r²SCAN+rVV10 predicts that PdSbSe4 (C2/m) has a mean atoms-in-molecules (AIM) charge on Pd of 0.32 e, a mean atoms-in-molecules (AIM) charge on Sb of 1.13 e and a mean atoms-in-molecules (AIM) charge on Se of -0.36 e.
r²SCAN gives lanthanum tungsten nitride (LaWN3) (C2/c) a mean atoms-in-molecules (AIM) charge on La of 2.05 e, a mean atoms-in-molecules (AIM) charge on W of 2.44 e and a mean atoms-in-molecules (AIM) charge on N of -1.50 e.
r²SCAN predicts that TiCoPtGa (F-43m) has a mean atoms-in-molecules (AIM) charge on Ti of 1.49 e, a mean atoms-in-molecules (AIM) charge on Co of -0.15 e, a mean atoms-in-molecules (AIM) charge on Pt of -1.69 e and a mean atoms-in-molecules (AIM) charge on Ga of 0.35 e.
r²SCAN predicts that B2C2Pr (P4/mbm) has a mean atoms-in-molecules (AIM) charge on Pr of 1.72 e, a mean atoms-in-molecules (AIM) charge on B of 1.72 e and a mean atoms-in-molecules (AIM) charge on C of -2.58 e.